When Hf₂InB₂ [P6̄m2, hexagonal] is calculated with r2SCAN, the average surface energy γ_avg of the Wulff particle is 2.11 J/m², the fraction of the Wulff shape covered by the predominant {hkl} family is 38 %, the flatness of the equilibrium crystal habit is 1.16, the elongation of the Wulff shape is 1, the ECS sphericity is 0.95 and the formation energy of a 5-nanometer particle is -0.535 eV/atom. When BaScSn [I4/mmm, tetragonal] (face: (0 0 1)) is calculated with r2SCAN+rVV10, the average surface energy γ_avg of the Wulff particle is 0.61 J/m², the fraction of the Wulff shape covered by the predominant {hkl} family is 51 %, the flatness of the equilibrium crystal habit is 2.45, the elongation of the Wulff shape is 1, the ECS sphericity is 0.80 and the formation energy of a 5-nanometer particle is -0.499 eV/atom. When Nd₄CdS₅F₄ [P4/nmm, tetragonal] is calculated with PBEsol, the average surface energy γ_avg of the Wulff particle is 0.59 J/m², the fraction of the Wulff shape covered by the predominant {hkl} family is 49 %, the flatness of the equilibrium crystal habit is 2.03, the elongation of the Wulff shape is 1, the ECS sphericity is 0.82 and the formation energy of a 5-nanometer particle is -2.583 eV/atom. We ran r2SCAN on TaVO₂(PO₄)₂ [P4/n, tetragonal] and found that its average surface energy γ_avg of the Wulff particle is 0.57 J/m², its fraction of the Wulff shape covered by the predominant {hkl} family is 70 %, its flatness of the equilibrium crystal habit is 4.41, its elongation of the Wulff shape is 1, its ECS sphericity is 0.63 and its formation energy of a 5-nanometer particle is -2.508 eV/atom.